[HSE06+SOC] Sr3(BO3)As (P63/mmc), electrons: Seebeck coefficient at 600 K and a carrier concentration of 1e+18 cm⁻³ = -427 μV/K, Seebeck coefficient at 600 K and a carrier concentration of 1e+19 cm⁻³ = -238 μV/K, Seebeck coefficient at 600 K and a carrier concentration of 1e+20 cm⁻³ = -111 μV/K, Seebeck coefficient at 600 K and a carrier concentration of 1e+21 cm⁻³ = -89 μV/K
[r2SCAN+SOC] RuGa₃ (P4₂/mnm, tetragonal), hole carriers (remark: The undoped crystal's own electrons and holes change the coefficient by 10 μV/K or more up to 10¹⁸ per cm³ at 600 K and up to 10¹⁹ at 900 K, and the second set's often at heavier doping and lower temperature too. Those values hang on the gap, and on giving electrons and holes the same relaxation time. HSE06 gives these bands a gap of 0.80 eV): Seebeck coefficient at 600 K and a carrier concentration of 1e+18 cm⁻³ = 509 μV/K, Seebeck coefficient at 600 K and a carrier concentration of 1e+19 cm⁻³ = 386 μV/K, Seebeck coefficient at 600 K and a carrier concentration of 1e+20 cm⁻³ = 202 μV/K, Seebeck coefficient at 600 K and a carrier concentration of 1e+21 cm⁻³ = 92 μV/K
[HSE06+SOC] AuBr (P42/ncm), holes: Seebeck coefficient at 600 K and a carrier concentration of 1e+18 cm⁻³ = 694 μV/K, Seebeck coefficient at 600 K and a carrier concentration of 1e+19 cm⁻³ = 496 μV/K, Seebeck coefficient at 600 K and a carrier concentration of 1e+20 cm⁻³ = 298 μV/K, Seebeck coefficient at 600 K and a carrier concentration of 1e+21 cm⁻³ = 111 μV/K
[r2SCAN+SOC] BaAl2Si2O8 (P21/c), holes (remark: The holes are so heavy that they may hop rather than move in bands, which the calculation assumes): Seebeck coefficient at 600 K and a carrier concentration of 1e+18 cm⁻³ = 834 μV/K, Seebeck coefficient at 600 K and a carrier concentration of 1e+19 cm⁻³ = 636 μV/K, Seebeck coefficient at 600 K and a carrier concentration of 1e+20 cm⁻³ = 438 μV/K, Seebeck coefficient at 600 K and a carrier concentration of 1e+21 cm⁻³ = 240 μV/K
[r2SCAN+SOC] Ba2InSbSe5 (Cmc21), electrons: Seebeck coefficient at 600 K and a carrier concentration of 1e+18 cm⁻³ = -495 μV/K, Seebeck coefficient at 600 K and a carrier concentration of 1e+19 cm⁻³ = -308 μV/K, Seebeck coefficient at 600 K and a carrier concentration of 1e+20 cm⁻³ = -167 μV/K, Seebeck coefficient at 600 K and a carrier concentration of 1e+21 cm⁻³ = -48 μV/K
[r2SCAN+SOC] Sc3AsTe3 (P21/m), electrons (remark: The undoped crystal's own electrons and holes change the coefficient by 10 μV/K or more up to 10²⁰ per cm³ at 300 K, up to 10²¹ at 600 K and up to 10²¹ at 900 K, and the second set's often at heavier doping and lower temperature too. Those values hang on the overlap, and on giving electrons and holes the same relaxation time. r2SCAN can close a real gap): Seebeck coefficient at 600 K and a carrier concentration of 1e+18 cm⁻³ = -16 μV/K, Seebeck coefficient at 600 K and a carrier concentration of 1e+19 cm⁻³ = -17 μV/K, Seebeck coefficient at 600 K and a carrier concentration of 1e+20 cm⁻³ = -22 μV/K, Seebeck coefficient at 600 K and a carrier concentration of 1e+21 cm⁻³ = -33 μV/K
[r2SCAN+SOC] scheelite-type HfGeO₄, hole carriers: Seebeck coefficient at 600 K and a carrier concentration of 1e+18 cm⁻³ = 843 μV/K, Seebeck coefficient at 600 K and a carrier concentration of 1e+19 cm⁻³ = 645 μV/K, Seebeck coefficient at 600 K and a carrier concentration of 1e+20 cm⁻³ = 447 μV/K, Seebeck coefficient at 600 K and a carrier concentration of 1e+21 cm⁻³ = 250 μV/K
[r2SCAN+SOC] NaAuTe (P6₃/mmc, hexagonal), conduction-band electrons (remark: The undoped crystal's own electrons and holes change the coefficient by 10 μV/K or more up to 10¹⁹ per cm³ at 300 K, up to 10²⁰ at 600 K and up to 10²⁰ at 900 K, and the second set's often at heavier doping and lower temperature too. Those values hang on the overlap, and on giving electrons and holes the same relaxation time. r2SCAN can close a real gap): Seebeck coefficient at 600 K and a carrier concentration of 1e+18 cm⁻³ = -41 μV/K, Seebeck coefficient at 600 K and a carrier concentration of 1e+19 cm⁻³ = -48 μV/K, Seebeck coefficient at 600 K and a carrier concentration of 1e+20 cm⁻³ = -62 μV/K